Simulation summary

InScO3 (R3c) / PBE / lowest q = 0 optical phonon frequency ν_opt (minus sign if imaginary): 134.3 1/cm / average high-frequency dielectric constant: 4.805 / n_avg (long-wavelength limit, mean over directions): 2.192 / refractive index difference n_e − n_o: -0.071
W3Mo (P4/mmm, #123) / r2SCAN / electrical resistivity at 300 K: 5 μΩ cm
AlVO4 (Cmcm, #63), spin polarization neglected / r2SCAN / crystal density: 3.65 g/cm3 / cohesive energy of the solid: 6.11 eV per atom
Al3GaPAs2Sb (Cm, #8) / PBE / directionally averaged hole effective mass (harmonic mean): 0.179 mₑ / Hill-averaged shear modulus G_H: 37.98 GPa / E_Hill: 94.96 GPa / maximum zone-centre vibrational frequency of the computational cell: 374.4 1/cm / excess enthalpy over a mechanical mixture of P-42m Ga4PAs2Sb and P-42m Al4PAs2Sb: 2.111 meV per atom / ν_VRH: 0.250
SnGe (010) surface (P21/m, #11), d_slab = 8.8 Å, hydrogen termination / r2SCAN / surface electron affinity: 3.8 eV
2H-GeC, biaxial ε_∥ = +2%, (0001) plane / PET-OMAD-S+D3(BJ) (machine-learned potential) / strain energy E_s: 13.86 meV per atom / average in-plane stress (tensile positive): 9.142 GPa
ScInN2 (P-4m2, #115), biaxial ε_∥ = -1%, (001) plane / PET-OMAD-S (machine-learned potential) / cell volume per atom: 15 Å³ per atom
PdAsP (P213, #198) / r2SCAN / cell volume per atom: 17 Å³ per atom